{"compound": "Bi5SbS2Te7", "space_group": "No. 8", "method": "r²SCAN+D3(BJ)", "volume of the conventional unit cell [Å³]": 983.6, "number of atoms in the cell": 30}
{"compound": "Ba4Te3Se", "space_group": "No. 221", "method": "PBE+D4", "unit-cell volume [Å³]": 327.5, "number of formula units Z": 1}
{"compound": "RbHI2", "space_group": "No. 140", "method": "SevenNet-0 (machine-learned potential)", "volume of the unit cell [Å³]": 695.4, "number of atoms in the cell": 16}
{"compound": "FeRu3Zn2Ge2", "space_group": "No. 107", "method": "PET-OMat-S (machine-learned potential)", "unit cell volume [Å³]": 218.9, "number of formula units Z": 2, "volume per atom [Å³]": 13.68}
{"compound": "CuMn31N32", "space_group": "No. 139", "method": "r²SCAN", "unit cell volume (128 atoms) [Å³]": 1172}
{"compound": "FrNaH2", "space_group": "P4/nmm", "method": "PET-MAD-S 1.6 (machine-learned potential)", "unit cell volume (8 atoms) [Å³]": 192.2, "volume per atom [Å³]": 24.02}
{"compound": "Ge7C", "space_group": "No. 38", "method": "GGA-PBEsol", "volume of the conventional unit cell (Z = 2) [Å³]": 318.0}
{"compound": "Sr5Nb3VO15", "space_group": "No. 156", "method": "PET-OMAD-S (machine-learned potential)", "volume of the conventional unit cell [Å³]": 306.3, "number of atoms in the cell": 24}
{"compound": "Pb2Sn2Se2TeS", "space_group": "P4/mmm", "method": "PET-MAD-S 1.6 (machine-learned potential)", "unit cell volume [Å³]": 234.5, "number of atoms in the cell": 8, "volume per atom [Å³]": 29.31}
{"compound": "Pb2SeS3", "space_group": "No. 65", "method": "HSE", "volume of the unit cell [Å³]": 589.2, "number of formula units Z": 4}
{"compound": "Sc2YAl2N5", "space_group": "No. 160", "method": "HSE", "unit cell volume (hexagonal axes, 30 atoms) [Å³]": 320.6, "volume per atom [Å³]": 10.69}
{"compound": "CaPbTi2O6", "space_group": "No. 121", "method": "GGA-PBE", "volume of the unit cell (Z = 2) [Å³]": 239.2}